We ran r2SCAN on ScFeGe2 (No. 55) and found that its maximum on-site magnetic moment is 2.39 μB, its saturation magnetization is 0.00 T, its magnitude of the spin polarisation of the Fermi-level density of states is 0.00 % and its E(lowest non-FM order) − E(FM) is -33 meV per magnetic atom.